Simulation summary

Ba5PbSr2Ta4O18 [#174] by SevenNet-0 (machine-learned potential) => volume of the unit cell (Z = 1) 508.2 Å³, volume per atom 16.94 Å³
Hf2TiWN4 [#10] by MACE-MPA-0 (machine-learned potential) => volume of the unit cell 86.11 Å³, number of atoms in the cell 8
half-Heusler HfNiSi by PBEsol => volume of the unit cell 188.6 Å³, number of formula units Z 4
BaFe2HfO6 [P4/mmm] by PBEsol => volume of the unit cell 104.8 Å³, number of atoms in the cell 10
ordered W0.5Mo0.5O3 [#99] by PBEsol => volume of the unit cell (8 atoms) 111.5 Å³, volume per atom 13.94 Å³
ScInC [#166] by r2SCAN (remark: doubtful: the cells may differ in a second way, such as a distortion that only some of them made, so their differences needn't come from the stated change) => volume of the unit cell (hexagonal axes, Z = 6) 305.6 Å³
AgGeP [R3m] by BEEF-vdW => volume of the unit cell (hexagonal axes) 209.7 Å³, number of atoms in the cell 9
Ag2BiNbO6 [R-3] by PBE => volume of the unit cell (hexagonal axes, Z = 3) 394.8 Å³
BaSrIrO4 [I4mm] by PBEsol => volume of the unit cell 200.6 Å³, number of formula units Z 2
Si3C [#156] by PBEsol => volume of the unit cell (12 atoms) 174.6 Å³
Mg5Al15O3 [#123] by r2SCAN => volume of the unit cell 343.8 Å³, number of formula units Z 1
CoFeSe4 [#14] by r²SCAN+rVV10 => volume of the unit cell (12 atoms) 195.6 Å³